AlAg$_{2}$NaF$_{6}$ in R$\bar{3}$, no. 148 | MS-B86bl | conventional cell volume (hexagonal axes, 30 atoms) 402.9 Å³